When amorphous Si₃₁K₄.₆O₆₄.₃ is calculated with r²SCAN+rVV10 (remark: a learned potential made the glass), the S_vib(300 K) is 1.91 k_B per atom and the zero point energy EZP is 99.9 meV per atom.

When tetragonal LiAgGa₂Te₄ in I-4, No. 82 is calculated with r²SCAN+rVV10, the vibrational entropy S_vib at T = 50 K is 64.0 J/(mol K), the vibrational entropy S_vib at T = 100 K is 141.6 J/(mol K), the vibrational entropy S_vib at T = 200 K is 253.6 J/(mol K), the vibrational entropy S_vib at T = 298 K is 327.2 J/(mol K), the vibrational entropy S_vib at T = 600 K is 462.4 J/(mol K) and the vibrational entropy S_vib at T = 1000 K is 564.0 J/(mol K).

When tetragonal Ni₃InAl₂ in P4/mmm, No. 123 is calculated with r²SCAN, the energy above the convex hull is 39 meV per atom, the energy of cohesion is 4.41 eV atom⁻¹, the density of states at the Fermi level is 0.35 per eV per atom, the unrenormalised electronic heat capacity coefficient is 4.92 mJ/(mol K²) and the volumetric mass density is 7.42 g cm⁻³.

When tetragonal Y₄RuCu₃ in P4/mmm, No. 123 is calculated with PBEsol+DMFT, the Sommerfeld constant is 13.032 mJ/(mol K²).

When Mn3Pt7 in C2/m is calculated with r²SCAN, the energy above the convex hull is 21 meV per atom, the energy of cohesion is 5.49 eV atom⁻¹, the density of states at the Fermi level is 0.66 per eV per atom, the unrenormalised electronic heat capacity coefficient is 15.6 mJ/(mol K²), the volumetric mass density is 17 g cm⁻³ and the E_form (SOC) is -0.521 eV atom⁻¹.

When ScNiAl in P-62m is calculated with PBEsol+DMFT, the Sommerfeld constant is 5.763 mJ/(mol K²).

When Mg14MnBi in P-6m2 is calculated with r²SCAN, the energy above the convex hull is 57 meV per atom, the energy of cohesion is 1.84 eV atom⁻¹, the density of states at the Fermi level is 0.42 per eV per atom, the unrenormalised electronic heat capacity coefficient is 15.8 mJ/(mol K²), the volumetric mass density is 2.80 g cm⁻³ and the E_form (SOC) is 0.011 eV atom⁻¹.

We ran r²SCAN+U on monoclinic CeV₂F₈ in C2/m, No. 12 and found that its energy above the convex hull is 119 meV per atom, its density of states at the Fermi level is 0.36 per eV per atom, its unrenormalised electronic heat capacity coefficient is 9.3 mJ/(mol K²) and its volumetric mass density is 4.40 g cm⁻³.